Computed values

Crystal, Space group, Theory, Unit cell volume [Å³], Number of formula units Z, Volume per atom [Å³]
rock-salt strontium monoxide, Fm-3m, PET-MAD-S 1.6+D3(BJ) (machine-learned potential), 136.1, 4, 17.01